First-principles data

crystal; space group; system; method; remark; result; experiment
monoclinic U3Tl2Te6; C2/m; -; r²SCAN+rVV10; -; calculated electronic band gap Eg with SOC included 0.00 eV; -
Ir2Ga5; C2/c; -; r2SCAN; -; calculated electronic band gap Eg with SOC included 0.00 eV; -
trigonal Bi2EuO6; P-31m; -; r2SCAN; -; calculated electronic band gap Eg with SOC included 0.00 eV; -
YSc2Au6; C2/m; -; r2SCAN; -; calculated electronic band gap Eg with SOC included 0.00 eV; -
orthorhombic NbCoTe5; Cmcm; -; r²SCAN+rVV10; -; calculated electronic band gap Eg with SOC included 0.00 eV; -
rhombohedral Zn3AuMg2; R-3m; -; r2SCAN; -; calculated electronic band gap Eg with SOC included 0.00 eV; -
chalcopyrite GaCuTe2; I-42d; temperature: 300, carriers: holes, doping: 19; r²SCAN's bands with HSE06+D3's correction to the gap (with spin-orbit coupling); -; calculated electronic band gap Eg with SOC included 1.40 eV; band gap = 1.23 eV (chalcopyrite)
triclinic ordered In0.25Ga1.75O3; P-1; -; HSE06; -; "calculated electronic band gap Eg with SOC included 3.93 eV; theoretical density 6.02 g/cm3; energy above the convex hull of competing phases 7 meV atom⁻¹"; -
tetragonal SnPd4SrP2; P4/mmm; -; r2SCAN; -; calculated electronic band gap Eg with SOC included 0.00 eV; -
hexagonal PbCuHo; P63mc; -; r2SCAN; 4f levels left out; calculated electronic band gap Eg with SOC included 0.00 eV; -
monoclinic Pt2BaAs2; C2/m; -; r2SCAN; -; calculated electronic band gap Eg with SOC included 0.00 eV; -
monoclinic Sn2AuCa2; C2/m; -; r2SCAN; -; calculated electronic band gap Eg with SOC included 0.00 eV; -
orthorhombic Ca7Sb3N2; Cmmm; -; r2SCAN; -; calculated electronic band gap Eg with SOC included 0.00 eV; -
orthorhombic InCa4TlLi2O8; Cmmm; -; HSE06; -; calculated electronic band gap Eg with SOC included 2.62 eV; -
rhombohedral Sn2Pd2ZrSc; R3m; -; r2SCAN; -; calculated electronic band gap Eg with SOC included 0.00 eV; -
cubic BiSnCu; F-43m; -; HSE06; -; calculated electronic band gap Eg with SOC included 0.00 eV; -
Ba6AuZn5; Cmmm; -; r2SCAN; -; calculated electronic band gap Eg with SOC included 0.00 eV; -
tetragonal Ag3Te; I4/mmm; -; r2SCAN; -; calculated electronic band gap Eg with SOC included 0.00 eV; -
Nd2Te5; Cmcm; -; r²SCAN+rVV10; 4f levels left out; calculated electronic band gap Eg with SOC included 0.00 eV; -
YxSc1−xVO4 (x = 0.65); I41/a; disordered solid solution; HSE06; -; "calculated electronic band gap Eg with SOC included 4.19 eV; calculated band gap bowing parameter 0.29 eV"; -
rhombohedral Tl3KCs4Br8; R-3m; -; HSE06; -; calculated electronic band gap Eg with SOC included 4.02 eV; -
rhombohedral SnZn16Sc2; R3m; -; r2SCAN; -; calculated electronic band gap Eg with SOC included 0.00 eV; -
rhombohedral UTl2Te3O12; R-3m; -; r2SCAN; -; calculated electronic band gap Eg with SOC included 0.00 eV; -
LuV6Sn6; P6/mmm; -; r2SCAN; -; calculated electronic band gap Eg with SOC included 0.00 eV; -